Simulation summary

* CaAl2Si2-type BaMg2As2: r2SCAN+rVV10 shifted to the HSE06 gap calculated onset–gap separation (E_onset − E_gap) 0.57 eV, direct absorption onset at α = 10 μm⁻¹ 2.32 eV, absorption coefficient at 589 nm from direct transitions 0.00 per μm, η_max of an ideal 0.5 μm thick solar cell (direct transitions only) 12.5 %
* cesium yttrium scandium telluride Cs3YSc2Te6 (space group C2/m): r2SCAN+rVV10 shifted to the HSE06 gap calculated onset–gap separation (E_onset − E_gap) 0.71 eV, direct absorption onset at α = 10 μm⁻¹ 2.50 eV, absorption coefficient at 589 nm from direct transitions 0.00 per μm, η_max of an ideal 0.5 μm thick solar cell (direct transitions only) 9.8 %
* Sr8Bi4H2O (space group I4/mmm): r2SCAN shifted to the HSE06 gap + SOC calculated onset–gap separation (E_onset − E_gap) 0.15 eV, direct absorption onset at α = 10 μm⁻¹ 2.00 eV, absorption coefficient at 589 nm from direct transitions 12 per μm, η_max of an ideal 0.5 μm thick solar cell (direct transitions only) 27.3 %
* strontium zirconium molybdenum oxide Sr2ZrMoO6 (space group P2_1/c): r2SCAN+U shifted to the HSE06 gap calculated onset–gap separation (E_onset − E_gap) 0.36 eV, direct absorption onset at α = 10 μm⁻¹ 1.84 eV, absorption coefficient at 589 nm from direct transitions 2.3 per μm, η_max of an ideal 0.5 μm thick solar cell (direct transitions only) 13.9 %
* CeYAsO2 (space group I4mm): r2SCAN shifted to the HSE06 gap calculated onset–gap separation (E_onset − E_gap) 0.01 eV, direct absorption onset at α = 10 μm⁻¹ 0.75 eV, absorption coefficient at 589 nm from direct transitions 49 per μm, η_max of an ideal 0.5 μm thick solar cell (direct transitions only) 18.2 %
* strontium magnesium bismuth antimonide SrMg2BiSb (space group P3m1): r2SCAN+rVV10 shifted to the HSE06 gap calculated onset–gap separation (E_onset − E_gap) 0.32 eV, direct absorption onset at α = 10 μm⁻¹ 2.35 eV, absorption coefficient at 589 nm from direct transitions 3.1 per μm, η_max of an ideal 0.5 μm thick solar cell (direct transitions only) 21.4 %
* copper indium sulfide CuInS2 (space group Pna2_1): r2SCAN shifted to the HSE06 gap calculated onset–gap separation (E_onset − E_gap) 0.02 eV, direct absorption onset at α = 10 μm⁻¹ 2.63 eV, absorption coefficient at 589 nm from direct transitions 7.5 per μm, η_max of an ideal 0.5 μm thick solar cell (direct transitions only) 32.2 %
* Tl3NpSb2Se6 (space group C2/m): r2SCAN+rVV10 shifted to the HSE06 gap calculated onset–gap separation (E_onset − E_gap) 0.63 eV, direct absorption onset at α = 10 μm⁻¹ 2.08 eV, absorption coefficient at 589 nm from direct transitions 11 per μm, η_max of an ideal 0.5 μm thick solar cell (direct transitions only) 16.4 %
* Hf2TeS6 (space group C2/m): r2SCAN+rVV10 shifted to the HSE06 gap calculated onset–gap separation (E_onset − E_gap) 0.48 eV, direct absorption onset at α = 10 μm⁻¹ 2.44 eV, absorption coefficient at 589 nm from direct transitions 0.46 per μm, η_max of an ideal 0.5 μm thick solar cell (direct transitions only) 14.9 %
* strontium calcium vanadium oxide SrCaV2O6 (space group Pmc2_1): r2SCAN+U shifted to the HSE06 gap calculated onset–gap separation (E_onset − E_gap) 0.19 eV, direct absorption onset at α = 10 μm⁻¹ 2.59 eV, absorption coefficient at 589 nm from direct transitions 5.1 per μm, η_max of an ideal 0.5 μm thick solar cell (direct transitions only) 23.9 %
* rubidium gold plutonium oxide Rb2AuPuO6 (space group I4/mmm): r2SCAN shifted to the HSE06 gap calculated onset–gap separation (E_onset − E_gap) 0.05 eV, direct absorption onset at α = 10 μm⁻¹ 2.24 eV, absorption coefficient at 589 nm from direct transitions 2.0 per μm, η_max of an ideal 0.5 μm thick solar cell (direct transitions only) 23.3 %
* Na7In3Se8 (space group P-1): r2SCAN+rVV10 shifted to the HSE06 gap calculated onset–gap separation (E_onset − E_gap) 0.14 eV, direct absorption onset at α = 10 μm⁻¹ 3.29 eV, absorption coefficient at 589 nm from direct transitions 0.17 per μm, η_max of an ideal 0.5 μm thick solar cell (direct transitions only) 17.1 %